Computed values

| compound | space group | case | functional | remark | result |
|---|---|---|---|---|---|
| CuInSe2 | C2/m | - | DFT-HSE06 | - | density of states within about 0.4 eV of the Fermi energy 0.225 states/eV per atom |
| hexagonal La2O3 | P-3m1 | Al on La's site next to Al on La's site | PBE0 | some electrons of Al_La–Al_La(-2) may be the host's own | metastable (1-/2-) double acceptor level above the valence band 5.12 eV |
| Ba4PtTi2O10 | Cmce | hydrogen interstitial defect | r²SCAN with HSE06 band edges | - | 0–0 transition energy for hole capture starting from charge state 0 2.60 eV; lattice reorganization energy λ (h⁺ capture, initial q = 0) 1.37 eV; average phonon energy for hole capture in charge state 0 53 meV; lower-bound Huang-Rhys factor for capture of a hole by the defect with charge 0 25.7; classical activation barrier to radiationless hole capture at a centre of charge 0 0.28 eV; emission peak energy for radiative hole capture in charge state 0 1.23 eV |
| orthorhombic KAs(001)/cubic Tl2PtCl6(110) interface | - | - | r²SCAN+rVV10 with HSE06 band edges | - | valence band discontinuity ΔEv (positive if higher in KAs) 2.19 eV; conduction band discontinuity ΔEc (positive if higher in KAs) 0.978 eV |